{"compound": "La2GaI2", "space_group": "P-3m1", "method": "r²SCAN+rVV10", "cell volume [Å³]": 185.1, "number of formula units Z": 1, "volume per atom [Å³]": 37.02}
{"compound": "CsPdPtS3", "space_group": "C2/m", "method": "r²SCAN+rVV10", "cell volume (24 atoms) [Å³]": 600.2, "volume per atom [Å³]": 25.01}
{"compound": "Mn3PtC", "space_group": "P-4m2, #115", "method": "SevenNet-0 (machine-learned potential)", "remark": "doubtful", "cell volume [Å³]": 61.50, "number of atoms in the cell": 5}
{"compound": "La3Pd4Si2", "space_group": "C2/m", "method": "r2SCAN meta-GGA", "cell volume [Å³]": 396.2, "number of atoms in the cell": 18, "volume per atom [Å³]": 22.01}
{"compound": "rutile-type RuO2", "method": "DFT (PBE)", "cell volume [Å³]": 63.84, "number of formula units Z": 2}
{"compound": "ScNi2Ga", "space_group": "Fm-3m, #225", "method": "r2SCAN meta-GGA", "cell volume (Z = 4) [Å³]": 214.6}
{"compound": "Bi2S2Se", "space_group": "Immm, #71", "method": "MACE-MPA-0 (machine-learned potential)", "cell volume (10 atoms) [Å³]": 309.9}
{"compound": "CoNi2Si3Ge3", "space_group": "Imm2, #44", "method": "MACE-MPA-0 (machine-learned potential)", "cell volume [Å³]": 260.5, "number of formula units Z": 2}
{"compound": "Rb3MoSe4", "space_group": "I-43m, #217", "method": "r2SCAN meta-GGA", "cell volume [Å³]": 569.9, "number of formula units Z": 2}
{"compound": "NaGe2N3", "space_group": "Cmc21, #36", "method": "r2SCAN meta-GGA", "cell volume (24 atoms) [Å³]": 292.3}
{"compound": "TlCuSe", "space_group": "P4/nmm, #129", "method": "optB88-vdW", "remark": "doubtful: it relaxed to a cell whose proportions differ from the given one's by over 8%", "cell volume [Å³]": 141.0, "number of formula units Z": 2, "volume per atom [Å³]": 23.49}
{"compound": "Ru3Ga", "space_group": "C2/m, #12", "method": "DFT-LDA", "cell volume [Å³]": 210.9, "number of atoms in the cell": 16}
{"compound": "Ca2SiAl", "space_group": "Cmcm, #63", "method": "PET-OMAD-S (machine-learned potential)", "cell volume [Å³]": 363.4, "number of atoms in the cell": 16}
{"compound": "RbKIn2PbSn", "space_group": "Imm2", "method": "r2SCAN meta-GGA", "cell volume (24 atoms) [Å³]": 851.5}
{"compound": "CsRbTe", "space_group": "Pnma", "method": "r²SCAN+rVV10", "cell volume (12 atoms) [Å³]": 571.3}
{"compound": "L1₀-ordered AgAu", "method": "WC", "cell volume [Å³]": 34.04, "number of atoms in the cell": 2, "volume per atom [Å³]": 17.02}
{"compound": "TaGeC2", "space_group": "P63mc, #186", "method": "PET-OMAD-S (machine-learned potential)", "cell volume [Å³]": 104.7, "number of atoms in the cell": 8, "volume per atom [Å³]": 13.09}
{"compound": "RbSrCO3F", "space_group": "P-6m2, #187", "method": "DFT (PBEsol)", "cell volume (Z = 1) [Å³]": 114.4}
{"compound": "La2Rh3AgGe4", "space_group": "P-4m2, #115", "method": "r2SCAN meta-GGA", "cell volume [Å³]": 192.2, "number of atoms in the cell": 10}
{"compound": "Cs2NaCu3F12", "space_group": "C2, #5", "method": "r2SCAN meta-GGA", "cell volume (36 atoms) [Å³]": 548.3}
{"compound": "Sr18Dy7Ga5O36", "space_group": "P-3", "method": "HSE06 hybrid DFT", "cell volume [Å³]": 953.7, "number of formula units Z": 1}
{"compound": "cubic Li2S", "method": "DFT (PBEsol)", "cell volume (Z = 4) [Å³]": 180.8}
{"compound": "Ba3OTe2", "space_group": "Pnma, #62", "method": "r2SCAN meta-GGA", "cell volume (Z = 4) [Å³]": 892.1}
{"compound": "CdZnS2", "space_group": "Pmn21", "method": "HSE06 hybrid DFT", "cell volume (8 atoms) [Å³]": 180.4, "volume per atom [Å³]": 22.55}